Simulation summary

r²SCAN gives Y2AlSi2 (P4/mbm) an EFG Vzz (Si) of -3.35 ×10²¹ V/m² and an asymmetry parameter of the electric field gradient at Si of 0.10.
r²SCAN gives BaMgRu2Ge2 (P4mm) a DOS at EF of 0.51 per eV per atom.
r²SCAN predicts that K2PdH2F8 (P21/c) has an average QTAIM charge of K of 0.92 e, an average QTAIM charge of Pd of 1.89 e, an average QTAIM charge of H of 0.75 e and an average QTAIM charge of F of -0.65 e.
mBEEF predicts that Al2SiS (I-42d) has a harmonic mean of the directional hole effective masses of 0.630 m_0.
r²SCAN gives β-Ga2O3 (001) covered by AuAl2 an interface energy of -2.36 J m⁻².
r²SCAN with hybrid band edges gives GaN covered by a-Hf2In2O7 (remark: a learned potential made the glass) a VBO (hole barrier) of 1.134 eV.
r²SCAN+rVV10 gives Zr2Se3S3 (Pm) (at 300 kelvin) an a-axis phonon thermal conductivity κph of 7.2 W/mK, a b-direction phonon thermal conductivity kph of 16 W/mK and a c-axis lattice thermal conductivity of 1.3 W/mK.
r²SCAN+rVV10 shifted to the HSE06 gap predicts that K2PtCl6-type (NH4)2ReBr6 has a static refractive index n(0) of 2.02, an electronic part of the relative permittivity (εel) of 4.07, a real refractive index (589 nm) of 2.12, a lowest photon energy with direct absorption coefficient α_dir ≥ 1 μm⁻¹ of 3.00 eV, a theoretical onset–gap separation (E_onset − E_gap) of 0.49 eV and a lowest photon energy with direct absorption coefficient α_dir ≥ 10 μm⁻¹ of 3.05 eV.
r²SCAN gives the (001) surface of NaInSi2O6 (C2/c) (10.3 Å film) a surface energy σ of 1.4 J m⁻².
r²SCAN+rVV10 predicts that Ca3AsBr3 (Pm-3m) has an electron effective mass mn* (density of states) of 1.2 m_0, a Nc at 300 K of 3.3e+19 cm^-3, a splitting between the lowest and second-lowest conduction bands of 0.00 eV, a hole eff. mass of 0.57 m_0, a hole density-of-states effective mass of 1.1 m_0 and an effective density of states for holes at T = 300 K of 2.9e+19 cm^-3.
r²SCAN + spin-orbit coupling predicts that electrons in NaPF6 (Fm-3m) has a Seebeck coefficient at 900 K and a carrier concentration of 1e+18 cm⁻³ of -581 μV/K, a Seebeck coefficient at 900 K and a carrier concentration of 1e+19 cm⁻³ of -384 μV/K and a Seebeck coefficient at 900 K and a carrier concentration of 1e+20 cm⁻³ of -195 μV/K.
r²SCAN gives Ac4RhIr2 (C2/m) a partial DOS of Ac 6d states at EF per eV and Ac atom of 0.51, a partial DOS of Ac 5f states at EF per eV and Ac atom of 0.084, a partial DOS of Rh 4d states at EF per eV and Rh atom of 0.19 and a partial DOS of Ir 5d states at EF per eV and Ir atom of 0.13.